Q: What does HSE06 hybrid DFT give for Ca4SeS3 (P4/mmm)?
A: The calculated band-gap energy is 3.24 eV.